Computed values

Within r2SCAN+rVV10, I4/mmm CaO2(001) on F-43m CdS(110) is found to have a work of separation of 0.381 J/m², a shortest distance across of 2.42 Å and an interface dipole of -0.488 eV.
Pmc2_1 AlGaN2(110) [wurtzite (10-10)] deposited on C2/m GaTe(20-1) was studied in r2SCAN+rVV10, where its work of separation equals 0.36 J/m², its shortest distance across equals 2.83 Å and its interface dipole equals 0.50 eV.
Within r2SCAN+rVV10, P-3m1 HfSe2(0001) deposited on Pc Ag2ZnSiS4(010) is found to have a work of separation of 0.30 J/m², a shortest distance across of 2.98 Å and an interface dipole of -0.40 eV.
Within r2SCAN+rVV10, Fm-3m PaAs(100) on P213 PtAl(110) is found to have a work of separation of 2.71 J/m², a shortest distance across of 2.40 Å and a contact potential of -1.55 eV.
Within r2SCAN+rVV10, P6_3mc KSnAs(10-10) deposited on F-43m ZnTe(110) is found to have a work of separation of 0.450 J/m², a shortest distance across of 2.51 Å and an interface dipole of -0.628 eV.
P212121 Ag2SiO3(001) on Pn-3m Ag2O(110) was studied in r2SCAN+rVV10, where its work of separation equals 1.66 J/m², its shortest distance across equals 2.09 Å and its interface dipole equals 0.63 eV.
Cmcm HfGe2(010) on R-3c InF3(10-14), fit 2 was studied in r2SCAN+rVV10 (remark: this method failed a lab check: work of separation), where its work of separation equals 2.01 J/m².
Pm-3m KMgF3(100) deposited on P6_3/mmc WS2(0001) was studied in r2SCAN+rVV10, where its work of separation equals 0.355 J/m², its shortest distance across equals 2.87 Å and its interface dipole equals 0.0568 eV.